PaRb₂S₆U (space group Fm3̄m) by r2SCAN+rVV10 → unit-cell volume 1133 Å³, number of formula units Z 4
Sc3AlO6 (space group P-3m1) by HSE06 → unit-cell volume (Z = 1) 116.5 Å³
O₄RuZr (space group Cmmm) by r2SCAN → unit-cell volume 141.2 Å³, number of atoms in the cell 12
Pb₂SSe (space group Pmmm) by PBE → unit-cell volume 456.6 Å³, number of formula units Z 4
L12 MnPt3 (space group Pm-3m) by MS2 → unit-cell volume 58.04 Å³, number of atoms in the cell 4
Br₃CsPd (space group C2/c) by PBEsol → unit-cell volume 678.4 Å³, number of formula units Z 4, volume per atom 33.92 Å³
Ge₄PbSn₃ (space group Amm2) by SevenNet-0 (machine-learned potential) → unit-cell volume 495.7 Å³, number of formula units Z 2
ScAlSi2O7 (space group C2) by PBE → unit-cell volume (Z = 2) 235.8 Å³